With r²SCAN+rVV10, we obtain for VRh2Ni in P4/mmm a formation energy of -0.34 eV per atom.